DFT results

With r²SCAN with HSE06 band edges, we obtain for the Bi vacancy in trirutile-type magnesium bismuthate (in equilibrium with the host's decomposition products) (remark: further charges may be stable) a formation energy with Fermi level in mid gap of 2.75 eV. With r²SCAN with HSE06 band edges, we obtain for O-site N in indium antimonate (P21/c) (Wyckoff 4e, fractional coordinates (0.36, 0.71, 0.67), defect formation energy minimized over allowed chemical potentials) (remark: further charges may be stable) a formation energy with Fermi level in mid gap of 3.27 eV. With r²SCAN+rVV10 with HSE06 band edges, we obtain for S-site Cl in 2H-tin disulfide (at the allowed chemical potentials that minimize its formation energy) (remark: further charges may be stable) a formation energy with Fermi level in mid gap of 0.01 eV. With r²SCAN with HSE06 band edges, we obtain for a native S interstitial in HoCuS2 (holmium copper sulfide) (Pnma) (at the allowed chemical potentials that minimize its formation energy) (remark: further charges may be stable) a formation energy with Fermi level in mid gap of 1.31 eV. With r²SCAN+rVV10 with HSE06 band edges, we obtain for the Se vacancy in kawazulite (Bi2Te2Se) (at the allowed chemical potentials that minimize its formation energy) (remark: further charges may be stable) a formation energy with Fermi level in mid gap of 1.04 eV. Calculations on H at an interstitial site in Cd2 Ge1 P4 Si1 (I-4) (at the allowed chemical potentials that minimize its formation energy) with r²SCAN with HSE06 band edges yield a formation energy with Fermi level in mid gap of 1.58 eV. With r²SCAN+rVV10 with HSE06 band edges, we obtain for antisite Ba on the Ag sublattice in Ag1 Ba1 F1 Te1 (P4/nmm) (at the allowed chemical potentials that minimize its formation energy) a formation energy with Fermi level in mid gap of 3.34 eV. Calculations on Cu at an interstitial site in magnesium sulfate (Pnma) (at the allowed chemical potentials that minimize its formation energy) with r²SCAN with HSE06 band edges (remark: further charges may be stable) yield a formation energy with Fermi level in mid gap of 2.33 eV. Calculations on H at an interstitial site in Cu2InAlTe4 (copper indium aluminum telluride) (I-42m) (at the allowed chemical potentials that minimize its formation energy) with r²SCAN+rVV10 with HSE06 band edges yield a formation energy with Fermi level in mid gap of 1.79 eV. With r²SCAN with HSE06 band edges, we obtain for P on Sn's site in chalcopyrite ZnSnP2 (I-42d) (in the growth that favours it most) a formation energy with Fermi level in mid gap of 1.15 eV. With r²SCAN with HSE06 band edges, we obtain for Zn-site Li in Ca2ZnO3 (calcium zinc oxide) (Cmc21) (at the allowed chemical potentials that minimize its formation energy) a formation energy with Fermi level in mid gap of 0.40 eV. With r²SCAN with HSE06 band edges, we obtain for the Ba vacancy in Ba2Zr7O16 (barium zirconium oxide) (R-3) (at the allowed chemical potentials that minimize its formation energy) a formation energy with Fermi level in mid gap of 0.12 eV. With r²SCAN with HSE06 band edges, we obtain for Li at an interstitial site in rubidium periodate (I41/a) (in equilibrium with the host's decomposition products) (remark: further charges may be stable) a formation energy with Fermi level in mid gap of 0.25 eV. With r²SCAN with HSE06 band edges, we obtain for Al on Si's site in delta′-SrSiO3 (P21/c) (site 4e at 0.16 0.09 0.41, in the growth that favours it most) a formation energy with Fermi level in mid gap of 0.17 eV. Calculations on La on Ca's site in Ba2CaUO6 (C2/m) (in the growth that favours it most) with r²SCAN with HSE06 band edges (remark: further charges may be stable) yield a formation energy with Fermi level in mid gap of -0.65 eV. Calculations on Mg-site Co in Cu2 Mg1 S1 Si1 Te3 (Cm) (at the allowed chemical potentials that minimize its formation energy) with r²SCAN+rVV10 with HSE06 band edges yield a formation energy with Fermi level in mid gap of 1.16 eV. Calculations on O-site F in C10H12CdN4O4 (P-1) (Wyckoff 2i, x = 0.13, y = 0.29, z = 0.89, at equilibrium with the decomposition phases) with r²SCAN+rVV10 with HSE06 band edges yield a formation energy with Fermi level in mid gap of 2.43 eV. Calculations on interstitial O in Sr3WO6 (R-3) (in the growth that favours it most) with r²SCAN with HSE06 band edges yield a formation energy with Fermi level in mid gap of 1.70 eV. Calculations on Sn-site In in ZrSnS3 (zirconium tin sulfide) (Pnma) (at the allowed chemical potentials that minimize its formation energy) with r²SCAN+rVV10 with HSE06 band edges yield a formation energy with Fermi level in mid gap of 0.85 eV. With r²SCAN with HSE06 band edges, we obtain for Cr on Al's site in Al8SbAs7 (F-43m) (site 16e at 0.13 0.13 0.13, in the growth that favours it most) a formation energy with Fermi level in mid gap of 1.44 eV. With r²SCAN+rVV10 with HSE06 band edges, we obtain for Bi on Pb's site in α-PbO (P4/nmm) (in the growth that favours it most) (remark: further charges may be stable) a formation energy with Fermi level in mid gap of -0.15 eV. With r²SCAN with HSE06 band edges, we obtain for Na on Li's site in LiH (Fm-3m) (in the growth that favours it most) a formation energy with Fermi level in mid gap of 0.58 eV. With r²SCAN with HSE06 band edges, we obtain for Ca-site Li in calcium oxide (at the allowed chemical potentials that minimize its formation energy) (remark: further charges may be stable) a formation energy with Fermi level in mid gap of -0.09 eV. With r²SCAN+rVV10 with HSE06 band edges, we obtain for F on Te's site in CdTe (P6422) (in the growth that favours it most) a formation energy with Fermi level in mid gap of 1.09 eV. Calculations on Er on Ge's site in GeAs2O4 (P21/c) (in the growth that favours it most) with r²SCAN with HSE06 band edges yield a formation energy with Fermi level in mid gap of 1.17 eV. With r²SCAN+rVV10 with HSE06 band edges, we obtain for In-site Co in In2 Se1 Te2 (Cc) (4a site (0.05, 0.26, 0.51), most favorable growth conditions for the defect) a formation energy with Fermi level in mid gap of 0.73 eV. Calculations on Mg-site Li in Cu2 Mg1 Se3 Si1 Te1 (Cm) (at the allowed chemical potentials that minimize its formation energy) with r²SCAN with HSE06 band edges yield a formation energy with Fermi level in mid gap of -0.34 eV. Calculations on the Ir vacancy in Ir1 P1 S1 (P213) (at the allowed chemical potentials that minimize its formation energy) with r²SCAN with HSE06 band edges (remark: further charges may be stable) yield a formation energy with Fermi level in mid gap of 3.30 eV. With r²SCAN with HSE06 band edges, we obtain for P on S's site in Ag10Si3S11 (P-1) (site 2i at 0.28 0.16 0.61, in the growth that favours it most) (remark: further charges may be stable) a formation energy with Fermi level in mid gap of 0.84 eV. With r²SCAN with HSE06 band edges, we obtain for Mg-site Li in magnesium metagermanate (Pbca) (Wyckoff position 8c at (0.16, 0.12, 0.51), growth conditions giving the defect its lowest formation energy) (remark: further charges may be stable) a formation energy with Fermi level in mid gap of 0.87 eV. Calculations on a native O interstitial in Rh2O3(II)-type indium oxide (at the allowed chemical potentials that minimize its formation energy) with r²SCAN with HSE06 band edges yield a formation energy with Fermi level in mid gap of 3.01 eV. With r²SCAN+rVV10 with HSE06 band edges, we obtain for H at an interstitial site in S3 Si1 Tl2 (P-1) (at the allowed chemical potentials that minimize its formation energy) a formation energy with Fermi level in mid gap of 1.37 eV.